Compound & Space group & Case & Theory & Remark & Result \\
\hline
N1 Pt1 V2 & R-3m & - & r2SCAN meta-GGA & - & unscreened Drude plasma energy 5.04 eV; minimum unscreened ħω_p over polarizations 3.04 eV; lowest plasmon excitation energy 11.55 eV; −ε′/ε″ (633 nm) 0.12; solar absorptance of an opaque sample 35 %; daylight transmittance of a 10 nm film 16 % \\
Yb3PbO & Pm-3m & - & r2SCAN meta-GGA & - & heat of formation -1.71 eV/atom \\
Ir2 Ni2 Rh1 & P-3m1 & - & r2SCAN meta-GGA & - & Ni quadrupolar asymmetry parameter η_Q 0.00; electric field gradient V_zz at Rh -0.73 ×10²¹ V/m²; Rh quadrupolar asymmetry parameter η_Q 0.00 \\
Ca4 Mg1 N6 Si2 & Fddd & C substitutional on N, 16f site, fractional coordinates 0.12, 0.49, 0.12 & r2SCAN with HSE06 band edges & further charges may be stable & zero-phonon line energy E_ZPL for capture of an electron by the defect with charge 0 2.35 eV; average vibrational quantum for electron capture by a centre of charge 0 68 meV \\
tetragonal AgAlS₂ (110)/rhombohedral InF₃ (10-14) stack & - & - & r2SCAN+rVV10 with HSE06 band edges & - & band offset VBM(AgAlS₂) − VBM(InF₃) 4.18 eV; band offset CBM(AgAlS₂) − CBM(InF₃) 0.93 eV \\
Bi2 Cl1 In1 Se4 & C2/m & - & r2SCAN meta-GGA & doubtful: it relaxed to a cell whose proportions differ from the given one's by over 8% & bulk modulus B 27 GPa \\
Al1 In1 Sn2 Sr3 & Imm2 & - & r2SCAN meta-GGA & - & heat of formation -0.66 eV/atom \\
Al1 Ga1 Sb2 & P-4m2 & free holes & HSE06 + SOC & - & peak relaxation-time-normalized power factor at 600 K with S at least 100 μV K⁻¹ in absolute value 15 ×10¹⁰ W/(m K² s); peak relaxation-time-normalized power factor at 900 K with S at least 100 μV K⁻¹ in absolute value 33 ×10¹⁰ W/(m K² s) \\
CrB-type scandium monosilicide & - & - & DFT (PBEsol) & - & density of states N(E) averaged over approximately E_F ± 0.2 eV 0.522 states/eV per atom; average Fermi velocity 4.286 10⁵ m/s \\
TlScCdF6 & P312 & - & r2SCAN+SOC & - & electron band mass 0.71 m₀ \\
Ag2 S1 Se3 Si1 Sr1 & P1 & - & r2SCAN+rVV10 shifted to the HSE06 gap & - & 589 nm refractive index along an indicatrix axis inclined at 48° to b 2.60; n at 589 nm along the indicatrix axis 53° from the crystallographic c axis 2.80; n at 589 nm along the indicatrix axis 55° from the crystallographic c axis 2.87 \\
CsInP₂O₇ (cesium indium diphosphate) & P2₁/c & at a temperature of 300 K & r2SCAN meta-GGA & - & C_V 1.82 MJ/(m³ K) \\
Sc5CAs2 & Pbam & - & r2SCAN meta-GGA & - & electron occupation of the 3d subshell per scandium atom 1.9; centre of gravity of the occupied Sc 3d states with respect to the Fermi energy -2.02 eV; electron occupation of the 2p subshell per carbon atom 3.4; centre of gravity of the occupied C 2p states with respect to the Fermi energy -2.66 eV; electron occupation of the 4s subshell per arsenic atom 1.5; centre of gravity of the occupied As 4s states with respect to the Fermi energy -11.70 eV \\
Td-WTe₂ (001)/triclinic HfZrO₄ (110) [baddeleyite (110)] junction & - & - & r2SCAN+rVV10 & - & smallest cross-interface atomic separation 2.91 angstrom; interfacial dipole -0.16 eV \\
As₂Te₃ (arsenic(III) telluride) & R-3m & - & r2SCAN+rVV10 & - & monolayer EA 4.29 eV; layer thickness d (between outermost atomic centres) 6.90 angstrom; single-layer strain on separation from the parent crystal -0.6 %; layer-to-layer distance in the crystal 9.99 angstrom; d_min (interlayer, atom to atom) 3.90 angstrom \\
As2 Ga2 Ge1 Se2 Si2 & P2₁ & - & r2SCANh & - & ε_inf 9.75; frequency of the lowest Γ-point optical mode 72 cm-1; ω_max(Γ) with LO–TO splitting 425 cm-1 \\
CaPbO₃ (calcium metaplumbate) & Pnma & - & r2SCAN meta-GGA & - & ⟨V_Bader⟩(Ca) 11.9 Å^3; ⟨V_Bader⟩(Pb) 13.7 Å^3; ⟨V_Bader⟩(O) 14.3 Å^3 \\
InBiS2 & R3m & - & PET-OMAD-S (machine-learned potential) & without LO-TO splitting & top zone-centre optical mode 229 cm-1 \\
F5 Mn1 & P2₁ & - & r2SCAN+rVV10 & - & convex hull distance ΔE_hull 11 meV per atom; cohesive energy 3.50 eV/atom; density 3.37 g cm⁻³ \\
BaSnO₃ (barium tin oxide) & C2/c & - & MACE-MPA-0+D3(BJ) (machine-learned potential) & - & heat of formation -2.35 eV/atom \\
Ca1 S2 Sr1 & I4₁/amd & - & r2SCAN meta-GGA & - & density 3.13 g cm⁻³; E_hull (compound itself excluded from the hull) 21 meV per atom; cohesive energy 4.89 eV/atom \\
Ag₂HgI₄ (silver tetraiodomercurate(II)) & P-42m & Li substitutional on Hg & DD-RSH-CAM & further charges may be stable & charge-state transition level (0/-) referenced to the VBM 0.24 eV; charge-state transition level (0/-) under the CBM 2.61 eV \\
Br5 Pu1 Sn1 & P2₁/m & - & r2SCAN+rVV10 & - & Pu–Br nearest-neighbor distance 2.87 angstrom; Sn–Br nearest-neighbor distance 2.88 angstrom \\
LaTi0.375Sc0.625O3 & Pnma & random alloy & r2SCAN+U & - & atomic volume 13.1 Å³/atom \\
pirquitasite (AZTS) & I-4 & N substitutional on S & r2SCAN with HSE06 band edges & - & zero-phonon line energy E_ZPL for capture of an electron by the defect with charge 0 0.92 eV; structural relaxation energy after a defect of charge 0 captures an electron 0.17 eV; average vibrational quantum for electron capture by a centre of charge 0 38 meV; lower bound on the Huang–Rhys factor S for electron capture in charge state 0 4.5; classical barrier height E_b for radiationless electron capture at defect charge 0 0.80 eV; free-to-bound emission peak (radiative electron capture, initial q = 0) 0.75 eV \\
Mn1 O7 P2 Zn1 & P-1 & - & r2SCAN+U & - & convex hull distance ΔE_hull 30 meV per atom; density 3.83 g cm⁻³ \\
Al1 Ba1 Sn3 & Cmcm & - & r2SCAN meta-GGA & - & electric field gradient V_zz at Ba -3.70 ×10²¹ V/m²; Ba quadrupolar asymmetry parameter η_Q 0.00; Ba quadrupolar coupling constant C_Q (absolute value) 21.1 MHz; highest Ba NQR frequency 10.6 MHz; electric field gradient V_zz at Al -0.61 ×10²¹ V/m²; Al quadrupolar asymmetry parameter η_Q 0.39 \\
As1 Mg1 P1 Sn1 & Cc & CB electrons & HSE06 + SOC & - & peak relaxation-time-normalized power factor at 300 K with S at least 100 μV K⁻¹ in absolute value 1.4 ×10¹⁰ W/(m K² s) \\
anti-ReO3 cuprous nitride & - & (001) plane strained biaxially by +0.75% & r2SCAN meta-GGA & - & min. optical phonon freq. at Γ (imag. as negative) 91.48 cm-1 \\
indium magnesium oxide glass (In₀.₈₁Mg₀.₁₉O₁.₄₀₅) & - & - & r2SCAN+rVV10 & a learned potential made the glass & density 6.395 g cm⁻³; modulus of elasticity 109.814 GPa; mean coordination of the cations 5.464; mean bond distance 2.140 angstrom; energy of formation from the elements -1.949 eV/atom \\
Be3 Ni4 Si1 & R-3m & - & r2SCAN meta-GGA & - & Re ε_r at 633 nm wavelength -5.1; imaginary part of the relative permittivity at 633 nm 11 \\
Cl1 La1 O7 Pb6 & C2/m & - & r2SCAN+rVV10 & - & bulk modulus B 30 GPa \\